Calculations on Pd on Ta's site in amorphous Ta2O5 (mean over sites) with HSE06 (remark: this method failed its lab check; a learned potential made the glass) yield a transition level above valence band (0/-1) of 1.74 eV, a transition level below conduction band (0/-1) of 3.15 eV, a transition level above valence band (-1/-2) of 2.07 eV, a transition level below conduction band (-1/-2) of 2.81 eV, a transition level above valence band (-2/-3) of 2.43 eV and a transition level below conduction band (-2/-3) of 2.46 eV.